Computed values

At the r2SCAN level, LaScHfPt2 in #22 shows a conventional cell volume of 458.0 Å³ and a number of formula units Z of 4. At the r2SCAN+rVV10 level, Ba2Ag3US6 in #12 shows a conventional cell volume of 578.9 Å³ and a number of atoms in the cell of 24.